Simulation summary

When substitutional Mg on the Ga site in GaInS3 (space group Cmc21) is calculated with r2SCAN+rVV10 with HSE06 band edges (remark: further charges may be stable), the emission width at 300 K (electron capture at charge 0) is 0.40 eV.